Computed values

We ran r2SCAN+rVV10 on AgCuSe (Cm) and found that its mean Bader basin volume (Ag) is 18.2 Å³, its mean Bader basin volume (Cu) is 14.5 Å³ and its mean Bader basin volume (Se) is 27.6 Å³.
When C₁₃H₉NO₆ (P1̄) is calculated with r2SCAN+rVV10, the mean Bader basin volume (C) is 9.1 Å³, the mean Bader basin volume (H) is 5.5 Å³, the mean Bader basin volume (O) is 16.2 Å³ and the mean Bader basin volume (N) is 7.2 Å³.
When Ta4Ni2C (Fd-3m) is calculated with DFT (r2SCAN), the mean Bader basin volume (Ta) is 14.7 Å³, the mean Bader basin volume (Ni) is 14.1 Å³ and the mean Bader basin volume (C) is 11.0 Å³.
We ran r2SCAN+rVV10 on WMo₃Se₄S₄ (P6̄m2) and found that its mean Bader basin volume (W) is 13.9 Å³, its mean Bader basin volume (Mo) is 13.0 Å³, its mean Bader basin volume (Se) is 23.2 Å³ and its mean Bader basin volume (S) is 21.6 Å³.
We ran DFT (r2SCAN) on Pt₂Cu₅B (Pbam) and found that its mean Bader basin volume (Pt) is 16.8 Å³, its mean Bader basin volume (Cu) is 11.1 Å³ and its mean Bader basin volume (B) is 6.7 Å³.
When YAu₂In₃ (Pmc2₁) is calculated with DFT (r2SCAN), the mean Bader basin volume (Y) is 16.4 Å³, the mean Bader basin volume (Au) is 27.2 Å³ and the mean Bader basin volume (In) is 21.6 Å³.
We ran DFT (r2SCAN) on Tutton salt Tl₂Zn(SO₄)₂·6H₂O and found that its mean Bader basin volume (Tl) is 30.9 Å³, its mean Bader basin volume (Zn) is 8.8 Å³, its mean Bader basin volume (H) is 1.7 Å³, its mean Bader basin volume (S) is 3.6 Å³ and its mean Bader basin volume (O) is 16.9 Å³.
When Mg3Ga9Al2 (Immm) is calculated with DFT (r2SCAN), the mean Bader basin volume (Mg) is 7.3 Å³, the mean Bader basin volume (Ga) is 22.8 Å³ and the mean Bader basin volume (Al) is 13.6 Å³.
We ran r2SCAN+rVV10 on Y₈As₃Se₄ (C2/m) and found that its mean Bader basin volume (Y) is 18.5 Å³, its mean Bader basin volume (As) is 33.8 Å³ and its mean Bader basin volume (Se) is 31.5 Å³.
When LaGa₆ (P4/nbm) is calculated with DFT (r2SCAN), the mean Bader basin volume (La) is 23.0 Å³ and the mean Bader basin volume (Ga) is 19.9 Å³.
We ran DFT (r2SCAN) on WRu₄Ga₃ (R3̄m) and found that its mean Bader basin volume (W) is 13.2 Å³, its mean Bader basin volume (Ru) is 16.1 Å³ and its mean Bader basin volume (Ga) is 11.1 Å³.
When LaYGa₄ (I4̄m2) is calculated with DFT (r2SCAN), the mean Bader basin volume (La) is 23.2 Å³, the mean Bader basin volume (Y) is 17.7 Å³ and the mean Bader basin volume (Ga) is 23.3 Å³.
When LaAg₂Zn (Cmcm) is calculated with DFT (r2SCAN), the mean Bader basin volume (La) is 24.1 Å³, the mean Bader basin volume (Ag) is 24.0 Å³ and the mean Bader basin volume (Zn) is 17.7 Å³.
We ran r2SCAN+rVV10 on GeI₃Br₄ (Amm2) and found that its mean Bader basin volume (Ge) is 13.1 Å³, its mean Bader basin volume (I) is 43.4 Å³ and its mean Bader basin volume (Br) is 41.8 Å³.
We ran r2SCAN+rVV10 on Sr₂As (Fm3̄m) and found that its mean Bader basin volume (Sr) is 23.5 Å³ and its mean Bader basin volume (As) is 54.0 Å³.
When LiCdInO3 (P21/m) is calculated with DFT (r2SCAN), the mean Bader basin volume (Li) is 3.4 Å³, the mean Bader basin volume (Cd) is 15.0 Å³, the mean Bader basin volume (In) is 11.5 Å³ and the mean Bader basin volume (O) is 14.1 Å³.
We ran DFT (r2SCAN) on LaYMgGa (F4̄3m) and found that its mean Bader basin volume (La) is 27.3 Å³, its mean Bader basin volume (Y) is 20.6 Å³, its mean Bader basin volume (Mg) is 22.7 Å³ and its mean Bader basin volume (Ga) is 35.7 Å³.
We ran DFT (r2SCAN) on Mg₅InGa (C2/c) and found that its mean Bader basin volume (Mg) is 10.2 Å³, its mean Bader basin volume (In) is 53.4 Å³ and its mean Bader basin volume (Ga) is 49.1 Å³.
We ran DFT (r2SCAN) on CrMnRu (Imma) and found that its mean Bader basin volume (Cr) is 9.9 Å³, its mean Bader basin volume (Mn) is 10.4 Å³ and its mean Bader basin volume (Ru) is 16.3 Å³.
When CsScVF₆ (Imma) is calculated with r2SCAN+U, the mean Bader basin volume (Cs) is 40.2 Å³, the mean Bader basin volume (Sc) is 8.0 Å³, the mean Bader basin volume (V) is 10.4 Å³ and the mean Bader basin volume (F) is 15.9 Å³.
We ran DFT (r2SCAN) on Sc₄NiIr₃ (I4/mmm) and found that its mean Bader basin volume (Sc) is 9.8 Å³, its mean Bader basin volume (Ni) is 17.6 Å³ and its mean Bader basin volume (Ir) is 24.8 Å³.